Calculated properties

formula	space group	functional	result
Ga₃Au₂Ag₃	Cmcm	r²SCAN	distance between nearest gallium atoms 2.58 Å; Au–Ga nearest-neighbor distance 2.61 Å; Ag–Ga nearest-neighbor distance 2.78 Å
Al₄CON₂	I4̄2m	r²SCAN	Al–C nearest-neighbor distance 1.90 Å; Al–N nearest-neighbor distance 1.90 Å; Al–O nearest-neighbor distance 1.96 Å
Sn₂Pt₂TaLa	Pmn2₁	r²SCAN	Ta–Pt nearest-neighbor distance 2.52 Å; Pt–Sn nearest-neighbor distance 2.67 Å; La–Pt nearest-neighbor distance 2.96 Å
Ba₉S₂Br₁₄	P3̄	r2SCAN+rVV10	Ba–S nearest-neighbor distance 2.95 Å; Ba–Br nearest-neighbor distance 3.26 Å